DFT results

Calculations on Li2SrYF8 (I-4) with DFT-r2SCAN yield a distance to the convex hull of 92 meV per atom, an E_coh per atom of 4.88 eV atom⁻¹, a DOS at EF of 0.85 per eV per atom, a band value of the electronic specific heat coefficient of 24.1 mJ/(mol K²) and a theoretical density of 3.67 g/cm^3.